Computed values

Calculations on TiTa3Nb2Ru6 in P4mm with GGA-PBEsol yield a volume of 15.3 Å³/atom.
With GGA-PBEsol, we obtain for Pt5CuP in P4/mmm (+1.2% uniaxial strain along [100]) a volume of 14.6 Å³/atom.
With r²SCAN, we obtain for YZr4N6 in C2/m a volume of 13.4 Å³/atom.
With EAM (force field), we obtain for Co5Al in P-62m ((0001) plane strained biaxially by +1%) a volume of 11.0 Å³/atom.